Calculated properties

## barium lanthanum vanadium oxide (BaLaV2O6) [P4/mmm]
PBE+U results
volume of the unit cell: 125.8 Å³
number of atoms in the cell: 10

## Ga3AlAs3P [Amm2]
DFT (r2SCAN) results
volume of the unit cell: 354.1 Å³
number of formula units Z: 2

## Ca2SSe [P4/mmm]
DFT (LDA) results
volume of the unit cell: 92.21 Å³
number of atoms in the cell: 4

## Sr2AsI [R-3m]
r2SCAN+rVV10 results
volume of the unit cell (hexagonal axes): 424.9 Å³
number of formula units Z: 3

## Si2N2O [Cmc21]
PBEsol+D3 results
volume of the unit cell (Z = 4): 238.4 Å³

## Ni9AlGe2 [P4/mmm]
DFT (r2SCAN) results
volume of the unit cell: 132.1 Å³
number of formula units Z: 1

## cesium magnesium fluoride (CsMgF3) [Pm-3m]
PBE+D3(BJ) results
volume of the unit cell (5 atoms): 75.62 Å³

## nickel platinum oxide (NiPtO3) [R-3]
DFT (r2SCAN) results
volume of the unit cell (hexagonal axes, 30 atoms): 315.0 Å³
volume per atom: 10.50 Å³

## (CH4)8(CS2) [C2]
r2SCAN+rVV10 results
volume of the unit cell: 868.6 Å³
number of formula units Z: 2
volume per atom: 10.10 Å³

## BaSrZrTiO6 [Pmmm]
DFT (PBE) results
volume of the unit cell: 137.2 Å³
number of formula units Z: 1

## CuAu-ordered GaAlAs2 [P-4m2]
PET-OMat-S (machine-learned potential) results
volume of the unit cell: 94.71 Å³
number of formula units Z: 1

## Sm3Ir2Pt2Al4 intermetallic [Immm]
DFT (PBE) results
volume of the unit cell (22 atoms): 429.9 Å³

## scandium aluminum nitride (ScAl4N5) [I-4m2]
vdW-DF-cx results
volume of the unit cell (20 atoms): 226.5 Å³

## magnesium zirconium nitride (MgZr3N) [Pm-3m]
DFT (r2SCAN) results
volume of the unit cell (Z = 1): 92.26 Å³

## Ti6AlSiC4 [P-6m2]
DFT (PBEsol) results
volume of the unit cell (Z = 1): 145.1 Å³

## nickel thallium selenide (Ni2TlSe2) [I4/mmm]
PET-OMAD-S (machine-learned potential) results
volume of the unit cell: 190.1 Å³
number of atoms in the cell: 10

## Ta2WRu intermetallic [Fm-3m]
OFR2 results
volume of the unit cell: 256.8 Å³
number of atoms in the cell: 16

## NbCu2 [Immm]
MS-PBEl results
volume of the unit cell: 81.93 Å³
number of formula units Z: 2
volume per atom: 13.66 Å³

## Y2Ni2Sb [P4/mbm]
DFT (r2SCAN) results
volume of the unit cell: 198.2 Å³
number of atoms in the cell: 10
volume per atom: 19.82 Å³

## Mg3ZrAu4 [Im-3m]
optB88-vdW results
volume of the unit cell (Z = 2): 297.2 Å³

## Fe9Pt2Pd intermetallic [P4/mmm]
DFT (LDA) results
volume of the unit cell (12 atoms): 142.7 Å³

## indium scandium oxide (InScO3) [C2/m]
DFT (PBEsol) results
volume of the unit cell (Z = 4): 254.2 Å³

## B2 MnRh
SCAN+rVV10 results
volume of the unit cell: 27.12 Å³
number of atoms in the cell: 2

## strontium selenide (Sr6Se5) [C2/m]
r2SCAN+rVV10 results
volume of the unit cell: 724.0 Å³
number of atoms in the cell: 22

## Ge4Se3S [Cm]
DFT (r2SCAN) results
volume of the unit cell: 457.1 Å³
number of formula units Z: 2

## barium iron copper arsenide (BaFe3CuAs3) [Pccm]
DFT (r2SCAN) results
volume of the unit cell (Z = 4): 600.3 Å³

## ScHfTa2Nb2O3N7 [Cm]
DFT (r2SCAN) results
volume of the unit cell: 418.6 Å³
number of formula units Z: 2

## beryllium zinc fluoride (Be2ZnF6) [C222]
DFT (PBEsol) results
volume of the unit cell: 270.8 Å³
number of formula units Z: 2
volume per atom: 15.05 Å³

## MnFePd3Ni3 intermetallic [Amm2]
DFT (PBEsol) results
volume of the unit cell (Z = 2): 200.5 Å³
volume per atom: 12.53 Å³

## PbGe2Si7 [R3m]
GFN1-xTB (tight binding) results
volume of the unit cell (hexagonal axes): 724.1 Å³
number of formula units Z: 3

## Mn2Pd8Ga intermetallic [C2/m]
DFT (PBEsol) results
remark: not the ground state
volume of the unit cell: 316.5 Å³
number of atoms in the cell: 22
volume per atom: 14.39 Å³

## Y3Ir3In2Sn [Amm2]
DFT (r2SCAN) results
volume of the unit cell (18 atoms): 381.6 Å³